Computed values

Crystal & Space group & Theory & Reuss bulk modulus at 300 K from a machine-learning interatomic potential [GPa] & measured \\
\hline
Sn$_{3}$N$_{4}$ & Fd-3m & a learned potential, Reuss's bound at 300 K, on a structure that the potential relaxed and DFT didn't & 188.1 & bulk modulus 149 GPa (γ, spinel, equation of state) \\